Simulation summary

Task: estimate the r²SCAN result for YPdPt2Ge2 in P-3m1, #164 (remark: metallic, and in good metals electrons carry most of the heat).
Answer: Pugh's ratio B/G 3.21, longitudinal speed of sound 4.19 km/s, speed of sound (transverse waves) 1.96 km/s, average sound velocity 2.21 km/s, θ_D 253 K and theoretical minimum κ_L 0.67 W/(m·K)